DFT results

tetragonal Pd8TeS in P-4 (biaxially strained by -0.8% in the (001) plane) was studied in DFT-r2SCAN, where its lowest zone-centre optic mode frequency (negative when imaginary) equals 61.69 cm^-1. wurtzite GaN in P63mc (+1% biaxial strain in the (10-10) plane) was studied in PET-MAD-S 1.6 (machine-learned potential), where its lowest zone-centre optic mode frequency (negative when imaginary) equals 141.7 cm^-1. rhombohedral Mg2SeTe in R-3m was studied in optB88-vdW, where its lowest zone-centre optic mode frequency (negative when imaginary) equals 77.47 cm^-1. Within HISS, triclinic BaAg2SiS3Se in P1 (remark: doubtful) is found to have a lowest zone-centre optic mode frequency (negative when imaginary) of 27.49 cm^-1. Within DFT-PBEsol, Ca2PF in Pmmn is found to have a lowest zone-centre optic mode frequency (negative when imaginary) of 95.32 cm^-1, a lattice thermal conductivity at room temperature, averaged over x, y and z of 6.031 W m-1 K-1 and a directionally averaged lattice thermal conductivity at room temperature without isotope scattering of 6.097 W m-1 K-1. Within DFT-r2SCAN, rhombohedral lanthanum sesquioxide (La2O3) in R-3c is found to have a lowest zone-centre optic mode frequency (negative when imaginary) of 111.2 cm^-1, a lattice thermal conductivity at room temperature, averaged over x, y and z of 5.412 W m-1 K-1, a κ_ph(300 K) perpendicular to the c axis of 5.787 W m-1 K-1, a κ_ph ∥ c at room temperature of 4.662 W m-1 K-1 and a directionally averaged lattice thermal conductivity at room temperature without isotope scattering of 5.412 W m-1 K-1. Within DFT-PBEsol, orthorhombic Y2ZnAl in Imm2 is found to have a lowest zone-centre optic mode frequency (negative when imaginary) of 88.92 cm^-1. monoclinic Y2C3N6 in C2/m (biaxially strained by +2.4% in the (001) plane) was studied in DFT-r2SCAN, where its lowest zone-centre optic mode frequency (negative when imaginary) equals 103.0 cm^-1, its mean electronic dielectric constant ε_∞ equals 4.110 and its zero-frequency electronic refractive index (directional average) equals 2.027. Within DFT-r2SCAN, tetragonal Ru6AlSi in P4/mmm is found to have a lowest zone-centre optic mode frequency (negative when imaginary) of -65.97 cm^-1. Ir2CdAl in P4/mmm (on the lattice of Ir2ZnAl) was studied in DFT-PBEsol, where its lowest zone-centre optic mode frequency (negative when imaginary) equals 127.7 cm^-1. monoclinic Ga4Te3Se in Pm (+4.5% shear, axes [100] and [010]) was studied in rVV10, where its lowest zone-centre optic mode frequency (negative when imaginary) equals 44.64 cm^-1. Within BEEF-vdW, orthorhombic Si2CSn in Fmm2 ((010) biaxial strain, ε_∥ = +3%, ε_⊥ = 0) is found to have a lowest zone-centre optic mode frequency (negative when imaginary) of 140.4 cm^-1. Within DFT-r2SCAN, monoclinic BeCdSe2 in Cm (biaxially strained by -1.5% in the (010) plane) is found to have a lowest zone-centre optic mode frequency (negative when imaginary) of 38.25 cm^-1, a mean electronic dielectric constant ε_∞ of 6.142 and a zero-frequency electronic refractive index (directional average) of 2.478. monoclinic Ni3Sn4 in C2/m was studied in DFT-PBEsol, where its lowest zone-centre optic mode frequency (negative when imaginary) equals 96.04 cm^-1. Within DFT (LDA), hexagonal aluminium diboride (AlB2) in P6/mmm is found to have a lowest zone-centre optic mode frequency (negative when imaginary) of 303.6 cm^-1. hexagonal AgAl2B6 in P6/mmm was studied in DFT-HSE06, where its lowest zone-centre optic mode frequency (negative when imaginary) equals 131.2 cm^-1.